Simulation summary

[r2SCAN] ZrRuAl [Pnma]: energy above the convex hull = 79 meV/atom, E_coh = 5.86 eV atom⁻¹, total DOS at the Fermi energy = 0.56 per eV per atom, band-structure Sommerfeld coefficient γ_band = 3.96 mJ/(mol K²), D_calc = 7.12 g/cm^3
[r2SCAN] Ni8CuB2 [C2/m]: energy above the convex hull = 107 meV/atom, E_coh = 4.93 eV atom⁻¹, total DOS at the Fermi energy = 0.94 per eV per atom, band-structure Sommerfeld coefficient γ_band = 24.4 mJ/(mol K²), D_calc = 8.51 g/cm^3
[r2SCAN] MnAu7 [I4/mmm]: energy above the convex hull = 7 meV/atom, E_coh = 3.52 eV atom⁻¹, total DOS at the Fermi energy = 0.28 per eV per atom, band-structure Sommerfeld coefficient γ_band = 5.20 mJ/(mol K²), D_calc = 17.24 g/cm^3, DFT+SOC formation energy = -0.123 eV atom⁻¹
[r2SCAN] Sc5Pd2Au [I4/mcm]: energy above the convex hull = 58 meV/atom, E_coh = 4.66 eV atom⁻¹, total DOS at the Fermi energy = 0.82 per eV per atom, band-structure Sommerfeld coefficient γ_band = 15.52 mJ/(mol K²), D_calc = 6.51 g/cm^3, DFT+SOC formation energy = -0.699 eV atom⁻¹
[r2SCAN] PdPtAu [P3m1]: energy above the convex hull = 61 meV/atom, E_coh = 4.41 eV atom⁻¹, total DOS at the Fermi energy = 1.07 per eV per atom, band-structure Sommerfeld coefficient γ_band = 7.56 mJ/(mol K²), D_calc = 17.4 g/cm^3, DFT+SOC formation energy = -0.023 eV atom⁻¹
[PBEsol+DMFT] Ni3Pt4Cu [P4/mmm]: electronic heat capacity coefficient = 52.448 mJ/(mol K²)
[PBEsol+DMFT] ScMoO2 [R-3m]: electronic heat capacity coefficient = 6.048 mJ/(mol K²)
[r2SCAN, harmonic] B2 NiSi: ratio of upper to lower edge energy of the lowest-energy phonon gap with the r2SCAN meta-GGA (taken as 1 if gapless) = 1.35, zero-point energy (ZPE) calculated with r2SCAN = 38.7 meV/atom, vibrational entropy S_vib at 298 K (r2SCAN) = 58.4 J/(mol K); vs experiment: NiSi (Pnma): standard entropy = 44.4 J/(mol K) (298 K)
[r2SCAN+rVV10] CaIn2SnTe4 [P2/m]: molar heat capacity at constant volume at 50 K = 123.2 J/(mol K), molar heat capacity at constant volume at 100 K = 172.0 J/(mol K), molar heat capacity at constant volume at 200 K = 192.0 J/(mol K), molar heat capacity at constant volume at 298 K = 196.0 J/(mol K), molar heat capacity at constant volume at 600 K = 198.4 J/(mol K), molar heat capacity at constant volume at 1000 K = 199.2 J/(mol K)
[r2SCAN] orthorhombic Mn2B [Fddd]: molar heat capacity at constant volume at 50 K = 3.3 J/(mol K), molar heat capacity at constant volume at 100 K = 20.1 J/(mol K), molar heat capacity at constant volume at 200 K = 46.2 J/(mol K), molar heat capacity at constant volume at 298 K = 58.5 J/(mol K), molar heat capacity at constant volume at 600 K = 69.9 J/(mol K), molar heat capacity at constant volume at 1000 K = 72.9 J/(mol K)
[PBEsol+DMFT] YFe2GeP [I4mm], under uniaxial strain of +1.2% in the [110] direction: electronic heat capacity coefficient = 7.745 mJ/(mol K²)
[r2SCAN] V2MoAl [P42/mmc]: energy above the convex hull = 73 meV/atom, E_coh = 4.84 eV atom⁻¹, total DOS at the Fermi energy = 0.86 per eV per atom, band-structure Sommerfeld coefficient γ_band = 8.08 mJ/(mol K²), D_calc = 6.57 g/cm^3
[r2SCAN] Ba3RhAu [P21/m]: energy above the convex hull = 33 meV/atom, E_coh = 3.42 eV atom⁻¹, total DOS at the Fermi energy = 0.45 per eV per atom, band-structure Sommerfeld coefficient γ_band = 5.30 mJ/(mol K²), D_calc = 6.15 g/cm^3, DFT+SOC formation energy = -0.411 eV atom⁻¹
[r2SCAN] Zr3GeB [Cmcm]: energy above the convex hull = 85 meV/atom, E_coh = 6.15 eV atom⁻¹, total DOS at the Fermi energy = 0.63 per eV per atom, band-structure Sommerfeld coefficient γ_band = 7.40 mJ/(mol K²), D_calc = 6.48 g/cm^3
[r2SCAN+rVV10] a-Ge0.32Sb0.16Te0.21Se0.31 (remark: a learned potential made the glass): phonon entropy Sph (T = 300 K) = 5.28 k_B per atom, zero-point vibrational energy = 22.8 meV/atom
[r2SCAN] Y6Ni2Te [Immm]: energy above the convex hull = 99 meV/atom, E_coh = 4.47 eV atom⁻¹, total DOS at the Fermi energy = 0.78 per eV per atom, band-structure Sommerfeld coefficient γ_band = 16.65 mJ/(mol K²), D_calc = 5.48 g/cm^3, DFT+SOC formation energy = -0.439 eV atom⁻¹